Computed values

PET-OMat-S (machine-learned potential) gives tetragonal GeB₂Se₄ [I422, no. 97] a unit cell volume of 283.9 Å³ and a number of formula units Z of 2.
DFT (r2SCAN) gives rhombohedral MgGeTiSnO₆ [R3, no. 146] a volume of the conventional unit cell (hexagonal axes) of 352.9 Å³ and a number of atoms in the cell of 30.
DFT (r2SCAN) predicts that rhombohedral CaRhZn₂ [R3m, no. 160] has a unit cell volume (hexagonal axes) of 243.2 Å³ and a number of atoms in the cell of 12.
DFT (r2SCAN) predicts that wurtzite zinc(II) selenide has a unit-cell volume of 90.97 Å³, a number of atoms in the cell of 4 and a volume per atom of 22.74 Å³.
DFT (r2SCAN) predicts that monoclinic Lu₄MgCo₂Cd₂ [P2/m, no. 10] has a unit cell volume of 194.1 Å³, a number of atoms in the cell of 9 and a volume per atom of 21.57 Å³.
AM05 gives monoclinic Hg₄SiS₆ [Cc, no. 9] a conventional cell volume (44 atoms) of 1035 Å³ and a volume per atom of 23.53 Å³.
PET-OMat-S (machine-learned potential) gives GeSi2N4 [Pm] a cell volume V (Z = 2) of 157.8 Å³ and a volume per atom of 11.27 Å³.
mBEEF predicts that hexagonal tungsten phosphide [P6₃/mmc, no. 194] has a volume of the conventional unit cell of 111.8 Å³, a number of formula units Z of 4 and a volume per atom of 13.98 Å³.
SevenNet-l3i5 (machine-learned potential) gives AlB2-type titanium diboride [P6/mmm, no. 191] a cell volume V of 25.75 Å³ and a number of atoms in the cell of 3.
DFT (PBEsol) gives tetragonal Hf₄RuAl [I422, no. 97] a volume of the unit cell (12 atoms) of 229.1 Å³.
DFT (r2SCAN) gives rhombohedral CaPdAuGa [R3m, no. 160] a volume of the unit cell (hexagonal axes) of 249.5 Å³ and a number of formula units Z of 3.
PET-OMat-S (machine-learned potential) gives Mn2PtNi9 [P4/mmm] a unit cell volume (12 atoms) of 138.8 Å³.
optB88-vdW predicts that SiSe2 [Ibam] has a volume of the conventional unit cell of 345.9 Å³ and a number of atoms in the cell of 12.
DFT (r2SCAN) gives Sr5Ga5Pb [P-6m2] a volume of the conventional unit cell of 305.7 Å³ and a number of formula units Z of 1.
DFT (r2SCAN) predicts that orthorhombic Cu₂MnSe₄ [Imma, no. 74] has a unit cell volume of 553.3 Å³ and a number of atoms in the cell of 28.
DFT (PBE) predicts that tetragonal SnPbTe₂ [P4/mmm, no. 123] has a unit-cell volume of 136.8 Å³, a number of atoms in the cell of 4 and a volume per atom of 34.21 Å³.
DFT (PBEsol) gives PtPdGe2 [Pmn21] a unit-cell volume (Z = 2) of 127.8 Å³.
DFT (PBE) predicts that orthorhombic HfZrSi₂ [Pmc2₁, no. 26] has a unit cell volume of 139.6 Å³ and a number of formula units Z of 2.
DFT (r2SCAN) gives Ti2Ge [I4/mmm] a volume of the unit cell (Z = 4) of 193.9 Å³ and a volume per atom of 16.16 Å³.
hybrid DFT (HSE06) predicts that stannite Cu₂HgSnSe₄ [I4̄2m, no. 121] has a unit cell volume (Z = 2) of 398.2 Å³ and a volume per atom of 24.89 Å³.
r2SCAN+rVV10 gives monoclinic C₁₆H₁₇ClO₂Sn [Cc, no. 9] a unit cell volume (148 atoms) of 1557 Å³.
HSE03+SOC predicts that monoclinic Mg₂Ta₂O₇ [C2/m, no. 12] has a unit cell volume of 299.0 Å³ and a number of atoms in the cell of 22.
DFT (PBEsol) gives monoclinic LiAg₂Cu₂Cl₅ [Cm, no. 8] a unit cell volume of 418.5 Å³, a number of atoms in the cell of 20 and a volume per atom of 20.93 Å³.
DFT (r2SCAN) gives monoclinic MgMn₂O₃ [C2/m, no. 12] a volume of the unit cell of 250.3 Å³ and a number of atoms in the cell of 24.
DFT (r2SCAN) gives orthorhombic Sr₂Tl₃Bi₃ [Fmmm, no. 69] a unit cell volume (32 atoms) of 1027 Å³.
r2SCAN+rVV10 predicts that HfTiPd2W2 [Imm2] has a cell volume of 202.4 Å³ and a number of formula units Z of 2.
r2SCAN+rVV10 predicts that CdI2-type SiS2 [P-3m1] has a cell volume (Z = 1) of 54.96 Å³.
GFN1-xTB (tight binding) predicts that zinc-blende gallium(III) phosphide [F4̄3m, no. 216] has a volume of the conventional unit cell of 180.5 Å³ and a number of formula units Z of 4.
DFT (r2SCAN) predicts that Na3YSi6O15 [C2/m] has a volume of the conventional unit cell (Z = 4) of 1336 Å³ and a volume per atom of 13.36 Å³.
PBE+U gives tetragonal NaLi₂FeO₃ [P4₂/mnm, no. 136] a volume of the conventional unit cell of 326.2 Å³ and a number of formula units Z of 4.
hybrid DFT (HSE06) gives tetragonal Co₂HfGe₂ [I4/mmm, no. 139] a conventional cell volume of 140.8 Å³ and a number of atoms in the cell of 10.
SevenNet-0 (machine-learned potential) gives tetragonal CrZrNbN₃ [I4mm, no. 107] a volume of the conventional unit cell of 128.8 Å³ and a number of formula units Z of 2.